Calculated properties

intermetallic NbAu₂ in P6/mmm, no. 191 (-1.5% biaxial strain in the (11-20) plane) was studied in PBEsol+DMFT, where its electronic specific heat coefficient equals 2.430 mJ/(mol K²).
Within PBEsol+DMFT, MgTaRuAu in F-43m (on the lattice of MgTaRuIr) is found to have an electronic specific heat coefficient of 7.904 mJ/(mol K²).
intermetallic NbIrLi in P-62m, no. 189 was studied in PBEsol+DMFT, where its electronic specific heat coefficient equals 4.884 mJ/(mol K²).
Within PBEsol+DMFT, intermetallic PtRhIn₄ in Pmmn, no. 59 (2 + 2 superlattice) is found to have an electronic specific heat coefficient of 5.058 mJ/(mol K²).